First-principles data

formula, space group, theory, remark, result
RbGeVO4, Pna2_1, PBE+U, another spin order may be lower, magnetic moment 2.00 μB/formula unit
tetradymite-type Bi2TeSe2, -, r2SCAN+D4, -, net moment 0.00 μB/formula unit
Ti2Mn2BeSi, C2/m, r2SCAN, -, magnetic moment per formula unit 2.69 μB
MnPO4 (manganese(III) phosphate), Pnma, r2SCAN+U, -, total spin moment 0.00 μB/formula unit